cubic AlP by r²SCAN+D3(BJ) -> volume of the unit cell 162.7 Å³, number of atoms in the cell 8
InAlAsSb [R3m] by r2SCAN -> volume of the conventional unit cell (hexagonal axes, 12 atoms) 346.9 Å³
tungsten molybdenum boride WMo2B2 [Cmmm, No. 65] by r2SCAN -> unit cell volume (Z = 2) 114.2 Å³
Pb4GeSe3Te2 [R-3m, No. 166] by GFN1-xTB (tight binding) -> cell volume V (hexagonal axes) 780.7 Å³, number of atoms in the cell 30
Na2HgSnSeS3 [P1] by SevenNet-0 (machine-learned potential) -> unit-cell volume (Z = 1) 231.4 Å³
Lu2Ag2Tl intermetallic [P4/mbm, No. 127] by r2SCAN -> conventional cell volume (10 atoms) 227.2 Å³, volume per atom 22.72 Å³
magnesium mercury oxide Mg7HgO8 [Cmmm, No. 65] by PET-OMAD-S (machine-learned potential) -> cell volume V 323.9 Å³, number of formula units Z 2, volume per atom 10.12 Å³
indium manganese mercury fluoride In2MnHgF6 [Fm-3m, No. 225] by PBEsol+U (remark: doubtful) -> volume of the unit cell 665.2 Å³, number of formula units Z 4
MnLi [Pm-3m] by MACE-MPA-0 (machine-learned potential) (remark: not the ground state) -> unit cell volume (2 atoms) 29.65 Å³
strontium cadmium titanium nitride SrCdTi2N4 [P4mm, No. 99] by PBEsol -> unit cell volume (8 atoms) 108.3 Å³
NaRa2O6Br [Fm-3m, No. 225] by LAK -> unit cell volume (Z = 4) 596.2 Å³
WOF4 [I4, No. 79] by r2SCAN -> unit-cell volume 170.8 Å³, number of atoms in the cell 12, volume per atom 14.23 Å³
calcium aluminum zirconium oxide CaAl2ZrO6 [R3, No. 146] by PBEsol -> conventional cell volume (hexagonal axes) 303.9 Å³, number of atoms in the cell 30
Li2PtZnGa2 intermetallic [P-3m1, No. 164] by r2SCAN -> unit-cell volume 83.22 Å³, number of formula units Z 1, volume per atom 13.87 Å³
strontium lead hydride SrPbH6 [R-3, No. 148] by SevenNet-l3i5 (machine-learned potential) (remark: doubtful) -> volume of the unit cell (hexagonal axes) 271.4 Å³, number of formula units Z 3, volume per atom 11.31 Å³
Sc6MnSn2 intermetallic [P-62m, No. 189] by r2SCAN -> unit cell volume 206.9 Å³, number of formula units Z 1, volume per atom 22.99 Å³
sodium arsenide NaAs [F-43m, No. 216] by LAK -> cell volume 281.6 Å³, number of formula units Z 4
VNiCuZn intermetallic [P4mm, No. 99] by r2SCAN -> unit cell volume 48.44 Å³, number of atoms in the cell 4
double perovskite Ba2LuBiO6 by r2SCAN -> unit-cell volume (40 atoms) 621.2 Å³, volume per atom 15.53 Å³
ScGeTe [P4/nmm] by r2SCAN -> unit cell volume (6 atoms) 133.7 Å³
Ta3Ru intermetallic [Cmcm, No. 63] by PBEsol -> unit-cell volume (Z = 4) 262.6 Å³, volume per atom 16.41 Å³
Ta11Nb intermetallic [Cmmm, No. 65] by PBEsol -> volume of the unit cell (24 atoms) 424.1 Å³
TaMnPt2 intermetallic [Fmmm, No. 69] by r2SCAN -> volume of the conventional unit cell (16 atoms) 243.5 Å³
strontium nickel cobalt oxide Sr4NiCo2O9 [Cm, No. 8] by r2SCAN -> unit cell volume (Z = 2) 403.5 Å³